Task: estimate the r2SCAN+rVV10 result for Ag5Au3Hg4P8 in P2/m.
Answer: density 8.54 g/cm³, energy above competing phases 22 meV/atom and cohesive energy 2.99 eV/atom

Task: estimate the DFT-r2SCAN result for Sc2MnCo3 in R-3m.
Answer: density 6.18 g/cm³, cohesive energy 4.52 eV/atom and states at Fermi level 0.68 per eV per atom